Calculated properties

Ga₄CuRh₃ (I4/mmm, no. 139)
functional: r2SCAN
bulk elastic modulus: 175 GPa

InRb₂Ge₄As₇ (Pmn2₁, no. 31)
functional: r²SCAN+rVV10
bulk elastic modulus: 32 GPa

X1 phase Y₂SiO₅
functional: r2SCAN
bulk elastic modulus: 151 GPa
measured: Y2SiO5 (X2, C2/c): bulk modulus = 108 GPa (ceramic)

Zn₄Sc₅Y (P4/mmm, no. 123)
functional: r2SCAN
bulk elastic modulus: 69 GPa

C₁₂H₁₀CdN₂O₈ (P2/c, no. 13)
functional: r²SCAN+rVV10
bulk elastic modulus: 25 GPa

GaAu₂Ca₅ (I4/mcm, no. 140)
functional: r2SCAN
bulk elastic modulus: 38 GPa

V₃B₂ (P4/mbm, no. 127)
functional: r2SCAN
bulk elastic modulus: 270 GPa

ZnCaBaSb₂ (Cmc2₁, no. 36)
functional: r²SCAN+rVV10
bulk elastic modulus: 41 GPa

ScRu6Al5 (Immm)
functional: r2SCAN
bulk elastic modulus: 205 GPa

Na3FeS3 (P21/c)
functional: r2SCAN
bulk elastic modulus: 29 GPa

FeB-type YPt (Pnma)
functional: r2SCAN
bulk elastic modulus: 111 GPa

SrCa6Ir (C2/c)
functional: r2SCAN
bulk elastic modulus: 16 GPa

Ga₃Rh₂Ti₃ (P6̄2m, no. 189)
functional: r2SCAN
bulk elastic modulus: 150 GPa

Cr₃Rb₃Te₅S (Cm, no. 8)
functional: PBEsol
bulk elastic modulus: 38 GPa

Ag₃RhBa₄ (R3̄m, no. 166)
functional: r2SCAN
bulk elastic modulus: 30 GPa

SrY2RhO6 (P21/c)
functional: r2SCAN
bulk elastic modulus: 121 GPa